We ran HISS on Ca$_2$LaSc [#99] and found that its average volume per atom is 38.2 A^3/atom.

We ran r²SCAN on Hf$_6$NiBi$_2$ [#189] and found that its bulk modulus B$_0$ is 121 GPa.

We ran r2SCAN+rVV10 on Tl2Se3 [C2/c] and found that its m$_e$* at 20° from [101] is 0.14 m0, its m$_e$* at 11° from [10−1] is 0.24 m0 and its b-axis electron effective mass is 0.46 m0.

We ran r²SCAN on NbVP$_2$S$_6$ [#5] and found that its average volume per atom is 20.6 A^3/atom.

We ran r²SCAN on ullmannite-type BiIrSe and found that its K/μ is 1.68, its longitudinal sound velocity is 4.29 km/s, its S-wave velocity V$_S$ is 2.47 km/s, its average acoustic velocity is 2.75 km/s, its Debye temperature is 295 K and its minimal lattice thermal conductivity (k$_{min}$) is 0.67 W/(m K).

When hole carriers in MgZr$_2$O$_5$ [#63] is calculated with r2SCAN+SOC, the maximum S²σ/τ at room temperature is 19 ×10¹⁰ W/(m K² s), the maximum S²σ/τ at 600 K is 37 ×10¹⁰ W/(m K² s) and the maximum S²σ/τ at 900 K is 44 ×10¹⁰ W/(m K² s).

When NaTl$_3$Cu$_4$Te$_2$O$_{12}$ [#12] is calculated with r2SCAN shifted to the HSE06 gap, the direct optical absorption onset E$_{onset}$ at 1 μm⁻¹ is 3.30 eV, the theoretical onset–gap separation (E$_{onset}$ − E$_{gap}$) is 0.21 eV, the direct optical absorption onset E$_{onset}$ at 10 μm⁻¹ is 3.66 eV, the α$_{direct}$ at λ = 589 nm is 0.00 per μm and the limiting efficiency of a 0.5-micrometre-thick solar cell based on the direct absorption spectrum is 2.1 %.

When Mg4Se3S [Pmn21] is calculated with HSE06, the theoretical direct gap E$_g$^dir is 3.87 eV and the theoretical band gap including spin-orbit coupling is 3.78 eV.

When Al$_2$Te$_2$Se [#44] is calculated with r2SCAN and r2SCAN+rVV10, the ion-clamped dielectric constant is 6.44, the phonon contribution to the static permittivity is 2.46, the refractive index is 2.54, the birefringence Δn is 0.076, the below-bandgap Fresnel reflectance is 0.189 and the electronic dipole polarizability is 22.9 Å³ per formula unit.

When LaBiSbO6 [P21/c] is calculated with r2SCAN+rVV10, the density is 7.52 g/cc and the energy relative to the most stable decomposition products is 13 meV atom⁻¹.

We ran r2SCAN+rVV10 on Sr4AsPBr2 [P2/m] (at 300 K) and found that its phonon frequency below which 50% of the heat is carried for a grain size of 100 nm is 56 1/cm and its phonon frequency below which 90% of the heat is carried for a grain size of 100 nm is 128 1/cm.

We ran HSE06+SOC on n-type conduction in Ba$_3$YB$_9$O$_{18}$ [#176] and found that its thermoelectric power (TEP) at room temperature with doping of 1e+18 per cubic centimetre is -413 μV K⁻¹ and its thermoelectric power (TEP) at room temperature with doping of 1e+19 per cubic centimetre is -220 μV K⁻¹.

When Ba$_2$TaMoO$_6$ [#225] is calculated with r²SCAN, the θ$_{CW}$ is -648 K.

As measured, SrCrO3 (tetragonal perovskite, P4/mmm) has a Néel temperature of 40 K (approximate; minority tetragonal phase). When SrCrO$_3$ [#127] is calculated with r²SCAN, the critical temperature for antiferromagnetic order is 218 K, the magnetic transition temperature (MFA) is 352 K, the θ$_{CW}$ is -431 K, the energy span of the magnon dispersion is 106 meV, the spin-wave velocity along the fastest direction is 56 km/s and the lowest spin-wave speed c$_{min}$ is 23 km/s.

When MgSbSe$_2$I [#11] is calculated with HSE06+D3, the theoretical direct gap E$_g$^dir is 1.69 eV and the density is 5.09 g/cc.

We ran r2SCAN+U on Ba4NiSbO8 [Cmmm] and found that its theoretical direct gap E$_g$^dir is 0.84 eV and its theoretical band gap including spin-orbit coupling is 0.77 eV.